Formula  Method  Remark  Energy of formation [eV atom⁻¹]
silicon tantalum aluminum oxide glass (Ta/(Si+Ta+Al) = 0.32, Al/(Si+Ta+Al) = 0.17)  r2SCAN  a learned potential made the glass  -2.938
silicon lanthanum oxide glass (La/(Si+La) = 0.33)  r2SCAN  a learned potential made the glass  -3.189
amorphous Si47Al46Ti7 oxynitride with 11% N  r2SCAN  a learned potential made the glass  -2.777
aluminum magnesium silicon oxide glass (Mg/(Al+Mg+Si) = 0.19, Si/(Al+Mg+Si) = 0.06)  r2SCAN  a learned potential made the glass  -3.066
S-As-Te glass (22 at.% As and 14.8 at.% Te, balance S)  r²SCAN+D3  a learned potential made the glass  0.017
amorphous Ge33Sb5Te62  r²SCAN+D3  a learned potential made the glass  0.035